Computed values

r2SCAN+rVV10 predicts that Tl2AgI3 (space group R-3) has an energy above hull of 0.0 meV/atom, a cohesive energy of 2.63 eV/atom, a density of 7.23 g/cm³ and a formation energy with spin-orbit coupling of -0.528 eV/atom.